According to phonons alone in r²SCAN, at 300 K, Nb3Os [Fm-3m] has a mean free path of electrons at 300 K in r2SCAN of 14.6 nm.